{"compound": "cubic MgTe (magnesium telluride)", "space_group": "F-43m", "method": "LDA", "volume of the unit cell [Å³]": 258.3, "number of atoms in the cell": 8}
{"compound": "Cr3W", "space_group": "C2/m", "method": "r²SCAN", "unit cell volume [Å³]": 100.4, "number of atoms in the cell": 8}
{"compound": "triclinic GeB2ZrS3O3", "space_group": "P1", "method": "PBEsol", "unit-cell volume (Z = 1) [Å³]": 171.7}
{"compound": "orthorhombic WMoRuNi", "space_group": "Pmm2", "method": "LDA", "volume of the unit cell (Z = 1) [Å³]": 53.79, "volume per atom [Å³]": 13.45}
{"compound": "monoclinic CsSe2", "space_group": "C2/c", "method": "r²SCAN+rVV10", "unit cell volume (Z = 4) [Å³]": 422.2}
{"compound": "tetragonal LaRuGeO", "space_group": "P4/nmm", "method": "r²SCAN", "volume of the conventional unit cell (Z = 2) [Å³]": 149.0}
{"compound": "cubic CaMg3O4", "space_group": "Pm-3m", "method": "PBEsol", "unit cell volume (8 atoms) [Å³]": 84.88}
{"compound": "cubic ordered La3Sn0.5Si0.5C", "space_group": "Fm-3m", "method": "PET-MAD-S 1.6 (machine-learned potential)", "volume of the conventional unit cell [Å³]": 1087, "number of atoms in the cell": 40}
{"compound": "tetragonal K2PdCl4 (potassium tetrachloropalladate(II))", "space_group": "P4/mmm", "method": "PET-MAD-S 1.6 (machine-learned potential)", "unit cell volume (Z = 1) [Å³]": 203.7}
{"compound": "tetragonal TaCuGa2", "space_group": "P4/mmm", "method": "TM", "volume of the unit cell [Å³]": 57.50, "number of atoms in the cell": 4, "volume per atom [Å³]": 14.38}
{"compound": "tetragonal NaH2N", "space_group": "P-42_1m", "method": "LDA", "cell volume V [Å³]": 69.64, "number of atoms in the cell": 8, "volume per atom [Å³]": 8.705}
{"compound": "rhombohedral EuPbS2", "space_group": "R-3m", "method": "SevenNet-0 (machine-learned potential)", "conventional cell volume (hexagonal axes) [Å³]": 322.2, "number of formula units Z": 3, "volume per atom [Å³]": 26.85}